Calculated properties

At the DFT (r2SCAN) level, rhombohedral Au1 Ir1 La2 (#166) shows an E above hull of 39 meV/atom, a cohesive energy (E_coh) of 5.46 eV/atom, a density of states at the Fermi level of 0.41 per eV per atom, a Sommerfeld parameter γ from the bare DOS at E_F of 3.84 mJ/(mol K²), a calculated density of 9.89 g/cm3 and a DFT+SOC formation energy of -0.823 eV/atom.
At the DFT (r2SCAN) level, Hf3Fe2Cu (P4/mmm) shows an E above hull of 73 meV/atom, a cohesive energy (E_coh) of 5.52 eV/atom, a density of states at the Fermi level of 0.68 per eV per atom, a Sommerfeld parameter γ from the bare DOS at E_F of 9.54 mJ/(mol K²), a calculated density of 12.24 g/cm3 and a DFT+SOC formation energy of -0.143 eV/atom.
According to DFT (r2SCAN), tetragonal Ag1 N1 Sc3 (#140) has an E above hull of 0.0 meV/atom, a cohesive energy (E_coh) of 4.97 eV/atom, a density of states at the Fermi level of 0.80 per eV per atom, a Sommerfeld parameter γ from the bare DOS at E_F of 9.40 mJ/(mol K²) and a calculated density of 4.97 g/cm3.
According to r2SCAN+rVV10, tetragonal Pd1 Te4 V2 (#141) has an E above hull of 115 meV/atom, a cohesive energy (E_coh) of 3.89 eV/atom, a density of states at the Fermi level of 0.38 per eV per atom, a Sommerfeld parameter γ from the bare DOS at E_F of 6.23 mJ/(mol K²), a calculated density of 7.04 g/cm3 and a DFT+SOC formation energy of -0.404 eV/atom.
At the DFT (r2SCAN) level, rhombohedral Ru4 Sc3 Sn1 (#166) shows an E above hull of 9 meV/atom, a cohesive energy (E_coh) of 5.61 eV/atom, a density of states at the Fermi level of 0.64 per eV per atom, a Sommerfeld parameter γ from the bare DOS at E_F of 12.08 mJ/(mol K²), a calculated density of 8.39 g/cm3 and a DFT+SOC formation energy of -0.544 eV/atom.
According to DFT (r2SCAN), rhombohedral Ba2 Ni5 Zn12 (#166) has an E above hull of 83 meV/atom, a cohesive energy (E_coh) of 2.54 eV/atom, a density of states at the Fermi level of 0.51 per eV per atom, a Sommerfeld parameter γ from the bare DOS at E_F of 23.0 mJ/(mol K²) and a calculated density of 7.39 g/cm3.
At the DFT (r2SCAN) level, Ba2NiCuIn6 (R-3m) shows an E above hull of 122 meV/atom, a cohesive energy (E_coh) of 3.05 eV/atom, a density of states at the Fermi level of 0.38 per eV per atom, a Sommerfeld parameter γ from the bare DOS at E_F of 9.0 mJ/(mol K²) and a calculated density of 6.71 g/cm3.
According to DFT (r2SCAN), tetragonal Ag4 Hf1 Sc1 (#123) has an E above hull of 37 meV/atom, a cohesive energy (E_coh) of 3.80 eV/atom, a density of states at the Fermi level of 0.27 per eV per atom, a Sommerfeld parameter γ from the bare DOS at E_F of 3.84 mJ/(mol K²), a calculated density of 9.82 g/cm3 and a DFT+SOC formation energy of -0.153 eV/atom.
According to DFT (r2SCAN), tetragonal Fe2 Hf3 (#123) has an E above hull of 76 meV/atom, a cohesive energy (E_coh) of 5.76 eV/atom, a density of states at the Fermi level of 0.58 per eV per atom, a Sommerfeld parameter γ from the bare DOS at E_F of 6.90 mJ/(mol K²), a calculated density of 12.77 g/cm3 and a DFT+SOC formation energy of -0.088 eV/atom.
According to DFT (r2SCAN), monoclinic Mn3 Ni1 P4 (#6) has an E above hull of 20 meV/atom, a cohesive energy (E_coh) of 4.02 eV/atom, a density of states at the Fermi level of 0.41 per eV per atom, a Sommerfeld parameter γ from the bare DOS at E_F of 7.68 mJ/(mol K²) and a calculated density of 5.92 g/cm3.
At the DFT (r2SCAN) level, rhombohedral Ca1 Ni2 Pd1 (#166) shows an E above hull of 67 meV/atom, a cohesive energy (E_coh) of 4.14 eV/atom, a density of states at the Fermi level of 0.62 per eV per atom, a Sommerfeld parameter γ from the bare DOS at E_F of 5.88 mJ/(mol K²) and a calculated density of 7.03 g/cm3.
At the DFT (r2SCAN) level, rhombohedral Fe1 Mn3 Te6 (#146) shows an E above hull of 72 meV/atom, a cohesive energy (E_coh) of 3.12 eV/atom, a density of states at the Fermi level of 0.38 per eV per atom, a Sommerfeld parameter γ from the bare DOS at E_F of 9.1 mJ/(mol K²), a calculated density of 6.29 g/cm3 and a DFT+SOC formation energy of -0.318 eV/atom.
At the DFT (r2SCAN) level, orthorhombic Ag2 La3 Rh1 (#65) shows an E above hull of 47 meV/atom, a cohesive energy (E_coh) of 4.25 eV/atom, a density of states at the Fermi level of 0.86 per eV per atom, a Sommerfeld parameter γ from the bare DOS at E_F of 12.18 mJ/(mol K²) and a calculated density of 7.88 g/cm3.
According to DFT (r2SCAN), monoclinic Ag1 Pt12 Rh5 (#12) has an E above hull of 31 meV/atom, a cohesive energy (E_coh) of 5.46 eV/atom, a density of states at the Fermi level of 1.20 per eV per atom, a Sommerfeld parameter γ from the bare DOS at E_F of 50.8 mJ/(mol K²), a calculated density of 18.18 g/cm3 and a DFT+SOC formation energy of -0.004 eV/atom.
According to DFT (r2SCAN), orthorhombic Ga1 La2 Ni2 (#71) has an E above hull of 24 meV/atom, a cohesive energy (E_coh) of 4.45 eV/atom, a density of states at the Fermi level of 0.70 per eV per atom, a Sommerfeld parameter γ from the bare DOS at E_F of 8.20 mJ/(mol K²) and a calculated density of 7.54 g/cm3.
At the DFT (r2SCAN) level, Ca2MgPd (P4/mmm) shows an E above hull of 95 meV/atom, a cohesive energy (E_coh) of 2.86 eV/atom, a density of states at the Fermi level of 0.69 per eV per atom, a Sommerfeld parameter γ from the bare DOS at E_F of 6.48 mJ/(mol K²) and a calculated density of 3.33 g/cm3.
According to DFT (r2SCAN), tetragonal Al4 Ni1 Pt3 Sr2 (#115) has an E above hull of 52 meV/atom, a cohesive energy (E_coh) of 4.87 eV/atom, a density of states at the Fermi level of 0.49 per eV per atom, a Sommerfeld parameter γ from the bare DOS at E_F of 11.6 mJ/(mol K²), a calculated density of 7.97 g/cm3 and a DFT+SOC formation energy of -0.888 eV/atom.
According to DFT (r2SCAN), orthorhombic Al8 La3 Pd3 (#71) has an E above hull of 68 meV/atom, a cohesive energy (E_coh) of 4.47 eV/atom, a density of states at the Fermi level of 0.39 per eV per atom, a Sommerfeld parameter γ from the bare DOS at E_F of 13.0 mJ/(mol K²) and a calculated density of 5.57 g/cm3.
At the DFT (r2SCAN) level, Ir2AuB2 (I4/mmm) shows an E above hull of 49 meV/atom, a cohesive energy (E_coh) of 6.17 eV/atom, a density of states at the Fermi level of 0.25 per eV per atom, a Sommerfeld parameter γ from the bare DOS at E_F of 3.00 mJ/(mol K²), a calculated density of 16.47 g/cm3 and a DFT+SOC formation energy of -0.148 eV/atom.
According to DFT (r2SCAN), tetragonal Al1 Au4 Cu2 (#139) has an E above hull of 22 meV/atom, a cohesive energy (E_coh) of 3.74 eV/atom, a density of states at the Fermi level of 0.30 per eV per atom, a Sommerfeld parameter γ from the bare DOS at E_F of 4.90 mJ/(mol K²), a calculated density of 13.65 g/cm3 and a DFT+SOC formation energy of -0.164 eV/atom.
According to DFT (r2SCAN), monoclinic Hf1 O1 Zr4 (#15) has an E above hull of 24 meV/atom, a cohesive energy (E_coh) of 6.33 eV/atom, a density of states at the Fermi level of 0.49 per eV per atom, a Sommerfeld parameter γ from the bare DOS at E_F of 6.90 mJ/(mol K²), a calculated density of 7.85 g/cm3 and a DFT+SOC formation energy of -0.999 eV/atom.
According to DFT (r2SCAN), tetragonal Pd4 Pt4 V1 (#139) has an E above hull of 10 meV/atom, a cohesive energy (E_coh) of 5.12 eV/atom, a density of states at the Fermi level of 1.17 per eV per atom, a Sommerfeld parameter γ from the bare DOS at E_F of 24.75 mJ/(mol K²), a calculated density of 15.67 g/cm3 and a DFT+SOC formation energy of -0.245 eV/atom.
At the DFT (r2SCAN) level, hexagonal Co3 Ir1 Ni3 (#176) shows an E above hull of 30 meV/atom, a cohesive energy (E_coh) of 5.03 eV/atom, a density of states at the Fermi level of 0.87 per eV per atom, a Sommerfeld parameter γ from the bare DOS at E_F of 14.35 mJ/(mol K²), a calculated density of 11.44 g/cm3 and a DFT+SOC formation energy of 0.007 eV/atom.
According to r2SCAN+rVV10, BaPd4Bi12 (Im-3) has an E above hull of 6 meV/atom, a cohesive energy (E_coh) of 3.27 eV/atom, a density of states at the Fermi level of 0.57 per eV per atom, a Sommerfeld parameter γ from the bare DOS at E_F of 22.8 mJ/(mol K²), a calculated density of 10.45 g/cm3 and a DFT+SOC formation energy of -0.262 eV/atom.